Simulation summary

hexagonal IrO<sub>3</sub> [P6<sub>3</sub>22] / r²SCAN / N_5d(E<sub>F</sub>) of Ir in states/(eV·Ir atom): 1.03 / N_2p(E<sub>F</sub>) of O in states/(eV·O atom): 0.48